Computed values

Q: What does r²SCAN give for cubic perovskite RbPbF3 (space group Pm-3m)?
A: The volume of the unit cell is 110.5 Å³ and the number of atoms in the cell is 5.

Task: estimate the PBEsol result for orthorhombic SrNiO₂ (space group Cmcm, #63).
Answer: volume of the unit cell (Z = 4) 217.5 Å³

Q: What does r²SCAN give for orthorhombic TiNbB (space group Cmcm, #63)?
A: The volume of the unit cell (Z = 4) is 156.7 Å³.

Q: What does PBEsol give for orthorhombic Sc₃Mn₂IrSn₃ (space group Amm2, #38)?
A: The volume of the unit cell (Z = 2) is 340.6 Å³ and the volume per atom is 18.92 Å³.

Task: estimate the PBEsol result for orthorhombic ScInZr₂O₄ (space group Cmmm, #65).
Answer: volume of the unit cell 205.6 Å³ and number of atoms in the cell 16

Task: estimate the PBEsol result for AuAlGa (space group F-43m).
Answer: volume of the unit cell (12 atoms) 218.3 Å³

Task: estimate the PET-OMat-S (machine-learned potential) result for LaPdGa2Si (space group Imm2).
Answer: volume of the unit cell (10 atoms) 193.0 Å³

Q: What does PBE+D3(BJ) give for monoclinic BiSb₃Se₂Te₃S (space group Cm, #8)?
A: The volume of the unit cell is 581.6 Å³, the number of formula units Z is 2 and the volume per atom is 29.08 Å³.

Task: estimate the PBEsol result for monoclinic Sn₂MnTe₄ (space group C2/m, #12).
Answer: volume of the unit cell 404.5 Å³ and number of atoms in the cell 14

Task: estimate the HSE06 result for rhombohedral rubidium hexachlorostannate (Rb₂SnCl₆) (space group R3̄, #148).
Answer: volume of the unit cell (hexagonal axes, Z = 3) 824.4 Å³ and volume per atom 30.53 Å³

Task: estimate the r²SCAN+rVV10 result for monoclinic C₄H₆N₆Se₃ (space group C2/c, #15).
Answer: volume of the unit cell 938.4 Å³, number of formula units Z 4 and volume per atom 12.35 Å³

Task: estimate the PET-OMAD-S (machine-learned potential) result for cubic barium aluminum tantalate (Ba₂AlTaO₆) (space group Fm3̄m, #225).
Answer: volume of the unit cell (Z = 4) 502.3 Å³ and volume per atom 12.56 Å³

Task: estimate the PET-OMat-S (machine-learned potential) result for orthorhombic InGaN₂ (space group Pmn2₁, #31).
Answer: volume of the unit cell (8 atoms) 110.3 Å³

Task: estimate the PBE result for tetragonal magnesium fluoride (MgF₂) (space group P4̄m2, #115).
Answer: volume of the unit cell 509.4 Å³ and number of atoms in the cell 15

Q: What does HSE06 give for cubic tristrontium tungstate (Sr₃WO₆) (space group Fm3̄m, #225)?
A: The volume of the unit cell is 611.2 Å³ and the number of formula units Z is 4.

Task: estimate the PET-OMAD-S (machine-learned potential) result for trigonal Ga₃PBi₂ (space group P3m1, #156).
Answer: volume of the unit cell (6 atoms) 164.9 Å³

Q: What does r²SCAN give for Ni4Pd3 (space group I4/mmm)?
A: The volume of the unit cell is 175.5 Å³ and the number of formula units Z is 2.

Q: What does PBEsol give for monoclinic Ir₃Pd₅ (space group C2/c, #15)?
A: The volume of the unit cell is 459.5 Å³, the number of atoms in the cell is 32 and the volume per atom is 14.36 Å³.

Task: estimate the HSE06 result for Cu4Al3GaGe4 (space group I4mm).
Answer: volume of the unit cell (24 atoms) 379.6 Å³ and volume per atom 15.82 Å³

Q: What does r²SCAN give for tetragonal Pd₈Al (space group I4/mmm, #139)?
A: The volume of the unit cell (Z = 2) is 264.7 Å³.

Q: What does MACE-MPA-0 (machine-learned potential) give for monoclinic Mg₃ZnO₄ (space group C2/c, #15)?
A: The volume of the unit cell is 312.2 Å³ and the number of atoms in the cell is 32.

Q: What does SCAN give for ScGe2TaO8 (space group I-4m2)?
A: The volume of the unit cell is 270.2 Å³ and the number of atoms in the cell is 24.

Task: estimate the MACE-MPA-0 (machine-learned potential) result for stannite copper cadmium tin selenide (space group I4̄2m, #121).
Answer: volume of the unit cell (Z = 2) 406.0 Å³

Q: What does r²SCAN+U give for monoclinic Sr₂NbMoO₆ (space group P2₁/c, #14)?
A: The volume of the unit cell is 262.2 Å³ and the number of formula units Z is 2.

Q: What does PBEsol give for tetragonal Sr₂TiNbO₆ (space group I4/m, #87)?
A: The volume of the unit cell (Z = 2) is 247.0 Å³.

Task: estimate the GFN1-xTB (tight binding) result for CuAu-ordered Ga₂PAs (space group P4̄m2, #115).
Answer: volume of the unit cell 92.71 Å³, number of atoms in the cell 4 and volume per atom 23.18 Å³

Q: What does r²SCAN+rVV10 give for Ag2NiSiSe4 (space group P1)?
A: The volume of the unit cell (8 atoms) is 183.8 Å³.

Task: estimate the MACE-MPA-0 (machine-learned potential) result for orthorhombic Mg₃Cd₂O₅ (space group Immm, #71).
Answer: volume of the unit cell 225.8 Å³, number of formula units Z 2 and volume per atom 11.29 Å³

Q: What does r²SCAN give for rhombohedral HgGa₄Sb₄Te (space group R3m, #160)?
A: The volume of the unit cell (hexagonal axes) is 900.6 Å³ and the number of atoms in the cell is 30.

Task: estimate the PBEsol result for orthorhombic NaLiCu₂O₂ (space group Immm, #71).
Answer: volume of the unit cell 319.0 Å³ and number of formula units Z 4

Q: What does LDA give for rhombohedral CdPbPAs (space group R3m, #160)?
A: The volume of the unit cell (hexagonal axes) is 323.6 Å³, the number of formula units Z is 3 and the volume per atom is 26.97 Å³.

Q: What does PET-OMat-S (machine-learned potential) give for monoclinic strontium pyrovanadate (Sr₂V₂O₇) (space group C2/m, #12)?
A: The volume of the unit cell (Z = 2) is 378.9 Å³.